Simulation summary

crystal; symmetry; system; functional; result
tungsten phosphide (WP2); C2/m; +3% strain along [100], no Poisson relaxation; r²SCAN; lowest optical phonon at the zone centre (negative if imaginary) 128.1 cm⁻¹
gold indium oxide (AuIn3O6); P-1; calculated at 300 K; r²SCAN; "lattice thermal conductivity (a) 8.5 W/(m K); lattice thermal conductivity (b) 8.5 W/(m K); lattice thermal conductivity (c) 6.1 W/(m K)"